First-principles data

| Crystal | Case | Functional | Remark | Result |
|---|---|---|---|---|
| corundum Al₂O₃ | interstitial Ru diffusion, singly positive, unpaired electrons: 1 | RPA+ on r2SCAN's orbitals | this method missed its lab check | Em in the (0 0 1) plane 2.98 eV |
| ZnSe | interstitial N diffusion, singly positive, unpaired electrons: 2 | r²SCAN | If the spin changes on the way, to 0 unpaired electrons, the barrier in r2SCAN could be as low as 0.99 eV; If the spin changes on the way, to 0 unpaired electrons, the barrier in HSE06 could be as low as 1.06 eV; In r2SCAN, in the smaller cell, this record's own spin lies at only 0.99 eV at the highest saddle of the path with 0 unpaired electrons; this method missed its lab check | migration barrier in all three dimensions 1.31 eV |